DFT results

Ag2HgSnSe3S (space group Cm) by r2SCAN -> electron-phonon coupling λ with 0.1 holes per atom in r2SCAN 0.39, logarithmic mean energy of the phonons that couple with 0.1 holes per atom in r2SCAN 6.0 meV, superconducting temperature by anisotropic theory with 0.1 holes per atom in r2SCAN 0.2 K, superconducting temperature with 0.1 holes per atom in r2SCAN 0.2 K
CuPdSbS3 (space group P2_12_12_1) by r2SCAN -> electron-phonon coupling λ with 0.1 holes per atom in r2SCAN 0.42, logarithmic mean energy of the phonons that couple with 0.1 holes per atom in r2SCAN 12.1 meV, superconducting temperature by anisotropic theory with 0.1 holes per atom in r2SCAN 0.7 K, superconducting temperature with 0.1 holes per atom in r2SCAN 0.6 K